According to r2SCAN meta-GGA, zirconia (ZrO2) [P-43m, No. 215] has an ε∞ of 5.17, a min ω_opt(Γ) of -107 cm^-1 and a highest zone-centre vibrational frequency including the LO shift of 722 cm^-1. Experimentally, ZrO2 (phase not stated) has an electronic permittivity of 4.8 (from refractive index squared).